DFT results

Calculations on SrLa [#129] with DFT (LDA) yield a unit cell volume of 158.8 Å³, a number of atoms in the cell of 4 and a volume per atom of 39.70 Å³. Calculations on ScCu₂Al₃ [#191] with r2SCAN+SOC yield a unit cell volume (6 atoms) of 93.43 Å³ and a volume per atom of 15.57 Å³. Calculations on NbF₄ [#139] with DFT (LDA) yield a unit cell volume (10 atoms) of 118.2 Å³. With DFT-r2SCAN, we obtain for TiReSi₄ [#123] a unit cell volume of 79.68 Å³, a number of atoms in the cell of 6 and a volume per atom of 13.28 Å³. With DFT-r2SCAN, we obtain for BiInTe [Pnma] a unit cell volume of 434.6 Å³ and a number of atoms in the cell of 12. With DFT-r2SCAN, we obtain for CaPtO₃ [#148] a unit cell volume (hexagonal axes) of 382.2 Å³ and a number of atoms in the cell of 30. Calculations on La₂CaTiO₆ [#148] with DFT-HSE06 yield a unit cell volume (hexagonal axes) of 407.9 Å³ and a number of atoms in the cell of 30. Calculations on TeCl₂ [#136] with rev-vdW-DF2 yield a unit cell volume of 227.6 Å³ and a number of formula units Z of 2. With SevenNet-0 (machine-learned potential), we obtain for Th₄O₄Se₃S [#107] a unit cell volume (24 atoms) of 457.0 Å³ and a volume per atom of 19.04 Å³. With DFT-PBE, we obtain for Ti₄TaCN₄ [#44] a unit cell volume of 199.1 Å³ and a number of formula units Z of 2. Calculations on Ni2As [Fm-3m] with DFT-r2SCAN yield a unit cell volume of 159.2 Å³ and a number of formula units Z of 4. With HSE06+D3, we obtain for chalcopyrite AgAlS₂ [#122] a unit cell volume of 328.3 Å³, a number of formula units Z of 4 and a volume per atom of 20.52 Å³. Calculations on In5Ga [C2/m] with DFT-PBEsol yield a unit cell volume of 292.1 Å³ and a number of atoms in the cell of 12. With SevenNet-l3i5 (machine-learned potential), we obtain for LuYO3 [P3m1] a unit cell volume of 66.65 Å³ and a number of formula units Z of 1. Calculations on Zr3TiRe8 [P3m1] with DFT-PBEsol yield a unit cell volume (12 atoms) of 201.5 Å³. Calculations on TlMgLaMoO₆ [#216] with vdW-DF-cx yield a unit cell volume (Z = 4) of 503.4 Å³. Calculations on PbAu2ZnGa [P3m1] with DFT-PBEsol yield a unit cell volume (Z = 1) of 106.3 Å³. With DFT (LDA), we obtain for delta-Pd₂Al₃ a unit cell volume (Z = 1) of 77.34 Å³. With DFT-HSE06, we obtain for Y2GeMoO8 [I-4] a unit cell volume (24 atoms) of 285.2 Å³. With r2SCAN+rVV10, we obtain for α-PdBi₂ [#12] a unit cell volume of 301.3 Å³ and a number of formula units Z of 4. Calculations on HfNb2Ga2 [P4/mbm] with r2SCAN+SOC yield a unit cell volume of 174.0 Å³ and a number of formula units Z of 2. With PET-OMat-S (machine-learned potential), we obtain for Cd₂Zn₄STe₂Se₃ [#8] a unit cell volume of 647.4 Å³ and a number of formula units Z of 2. Calculations on NaCu3O2 [Ibam] with r2SCAN+U yield a unit cell volume (24 atoms) of 306.2 Å³. With DFT-PBEsol, we obtain for Tl₂AsBi [#122] a unit cell volume of 559.1 Å³ and a number of atoms in the cell of 16.